First-principles data

| compound | symmetry | method | result |
|---|---|---|---|
| ordered Na0.5Li0.5CuS | P-42m | DFT-HSE06 | cell volume V 196.2 Å³; number of atoms in the cell 12 |
| MgAl2S2Se2 | P1 | DFT-PBEsol | cell volume V (7 atoms) 163.6 Å³ |
| Eu2Pt2In | C2/c | PBE+U | cell volume V (Z = 4) 500.8 Å³; volume per atom 25.04 Å³ |
| Mo2Se3Te | P3m1 | PBE+D3(BJ) | cell volume V 124.6 Å³; number of formula units Z 1; volume per atom 20.77 Å³ |
| Ba2ZrGeO6 | P4/mmm | rigid-ion Morse (force field) | cell volume V 134.7 Å³; number of atoms in the cell 10 |
| B2 RuSc | Pm-3m | DFT-r2SCAN | cell volume V (2 atoms) 32.76 Å³ |
| BaRhAg2 | R-3m | DFT-HSE06 | cell volume V (hexagonal axes, Z = 3) 307.1 Å³ |
| LaVI5O16 | P21/c | r2SCAN+rVV10 | cell volume V (Z = 4) 1384 Å³ |